{"formula": "iron-cobalt-zirconium glass (60 at.% Fe, 28 at.% Co and 12 at.% Zr)", "xc": "r2SCAN meta-GGA", "remark": "a learned potential made the glass", "phonon entropy at 300 K [k_B per atom]": 3.67, "zero-point vibrational energy [meV per atom]": 35.2}
{"formula": "SnPtSe4", "sg": "#74", "xc": "PET-OMAD-S (machine-learned potential)", "lowest zone-centre optic mode frequency (negative when imaginary) [cm⁻¹]": 47.77, "average linear CTE at 300 K [ppm/°C]": 3.904, "average Grüneisen parameter at 300 K": 0.256, "C_p(300 K) [J/(mol K)]": 142.92, "entropy at 298.15 K [J/(mol K)]": 221.70}